Calculated properties

r2SCAN+U gives monoclinic MnNiLu2O6 in P2_1/c a Nv at 300 K of 1.5e+20 cm^-3, an E(VB) − E(VB−1) in the spin channel of the valence-band maximum of 0.00 eV and an energy distance to the opposite-spin VBM of 0.37 eV.
r2SCAN+U predicts that triclinic Ni2V3WP6O24 in P1 has a Nv at 300 K of 5.8e+20 cm^-3, an E(VB) − E(VB−1) in the spin channel of the valence-band maximum of 0.13 eV and an energy distance to the opposite-spin VBM of 0.06 eV.
r2SCAN+U+rVV10 predicts that monoclinic VMnTlCl6 in C2 has a Nv at 300 K of 8.4e+19 cm^-3, an E(VB) − E(VB−1) in the spin channel of the valence-band maximum of 0.09 eV and an energy distance to the opposite-spin VBM of 0.48 eV.
r2SCAN+U gives LiCaMoF6 in P42nm a Nv at 300 K of 2.1e+21 cm^-3, an E(VB) − E(VB−1) in the spin channel of the valence-band maximum of 0.00 eV and an energy distance to the opposite-spin VBM of 2.88 eV.
r2SCAN gives orthorhombic UPd3Rb2S6 in Fmmm a Nv at 300 K of 4.9e+19 cm^-3, an E(VB) − E(VB−1) in the spin channel of the valence-band maximum of 0.16 eV and an energy distance to the opposite-spin VBM of 0.85 eV.
r2SCAN+U predicts that monoclinic FeRb2Cl2F2 in C2/m has a Nv at 300 K of 2.3e+21 cm^-3, an E(VB) − E(VB−1) in the spin channel of the valence-band maximum of 1.78 eV and an energy distance to the opposite-spin VBM of 0.91 eV.